Simulation summary

Q: What does DFT-r2SCAN give for AlMg3Si2Y3 (space group P-62m)?
A: The magnetic moment is 0.00 μB per formula unit.

Task: estimate the DFT-r2SCAN result for Ba35GdGe15O4Sn (space group Pm) (remark: the magnetic order is undecided).
Answer: magnetic moment 7.99 μB per formula unit

Task: estimate the r²SCAN+D4 result for trigonal I3Sb.
Answer: magnetic moment 0.00 μB per formula unit

Task: estimate the DFT-r2SCAN result for CuHf2Te2Y2 (space group I4/mmm).
Answer: magnetic moment 0.00 μB per formula unit

Task: estimate the DFT-PBE result for GeLaRu (space group P4/nmm).
Answer: magnetic moment 0.00 μB per formula unit

Task: estimate the rVV10 result for CoI2Pd5 (space group I4/mmm) (remark: another spin order may be lower).
Answer: magnetic moment 3.73 μB per formula unit

Q: What does DFT-r2SCAN give for NaRh6GeAs3 (space group P-6m2)?
A: The magnetic moment is 0.00 μB per formula unit.

Task: estimate the PBE+U result for Li4O6SbV (space group C2/c) (remark: another spin order may be lower).
Answer: magnetic moment 2.00 μB per formula unit

Q: What does DFT-r2SCAN give for CuGdOSe (space group P4/nmm)?
A: The magnetic moment is 0.00 μB per formula unit.

Task: estimate the r²SCAN+U result for CaO3V (space group P-1).
Answer: magnetic moment 0.00 μB per formula unit

Task: estimate the DFT-r2SCAN result for Cs8Ga11 (space group R-3c).
Answer: magnetic moment 0.99 μB per formula unit

Task: estimate the r²SCAN+rVV10 result for BaGa2SiTe6 (space group P1).
Answer: magnetic moment 0.00 μB per formula unit

Q: What does r²SCAN+rVV10 give for Cu2Te (space group C2/m)?
A: The magnetic moment is 0.00 μB per formula unit.

Task: estimate the BEEF-vdW result for EuGeK2Se5 (space group P21/c).
Answer: magnetic moment 7.00 μB per formula unit

Task: estimate the r²SCAN+rVV10 result for NiS4 (space group P2/m).
Answer: magnetic moment 0.91 μB per formula unit

Q: What does r²SCAN+rVV10 give for BiClO (space group P4/ncc)?
A: The magnetic moment is 0.00 μB per formula unit.

Task: estimate the r²SCAN+rVV10 result for Be3N2 (space group P213).
Answer: magnetic moment 0.00 μB per formula unit

Q: What does DFT-r2SCAN give for Ag2MgO2 (space group Aem2)?
A: The magnetic moment is 0.00 μB per formula unit.

Q: What does DFT-PBEsol give for HfMoO8Ti2 (space group Cmmm) (remark: another spin order may be lower)?
A: The magnetic moment is 1.99 μB per formula unit.

Task: estimate the r²SCAN+rVV10 result for Cu3N3Nb2S (space group P21).
Answer: magnetic moment 0.00 μB per formula unit

Task: estimate the DFT-r2SCAN result for MoSi3C4 (space group Fmm2) (remark: another spin order may be lower).
Answer: magnetic moment 1.98 μB per formula unit

Task: estimate the r²SCAN+rVV10 result for AsNiP (space group Cc).
Answer: magnetic moment 0.00 μB per formula unit

Task: estimate the DFT-r2SCAN result for Co2O7Ru2 (space group Fd-3m) (remark: another spin order may be lower).
Answer: magnetic moment 11.30 μB per formula unit

Q: What does DFT (LDA) give for FeMnZn4 (space group P4/mmm)?
A: The magnetic moment is 4.25 μB per formula unit.